Simulation summary

| compound | space group | method | total magnetic moment [μB per formula unit] |
|---|---|---|---|
| As$_3$Ge$_5$KP$_4$ | Pmc2$_1$ | r2SCAN+rVV10 | 0.00 |
| BiMgO$_6$Ta | P$\bar{4}$2$_1$m | r2SCAN | 0.00 |